Formula & Space group & measured & Theory & Result \\
\hline
β-lead(II) oxide & - & band gap 2.8 eV (massicot) & HSE06 & theoretical E$_{g}$ 2.96 eV \\
hexagonal Pt$_{9}$Cu$_{3}$B$_{5}$ & P-62m, no. 189 & - & r²SCAN & shear modulus G 43.6 GPa; E 124 GPa; ν 0.42; crystal density 15.9 g/cc; inverse volume compressibility 247 GPa; A$_{U}$ 0.47 \\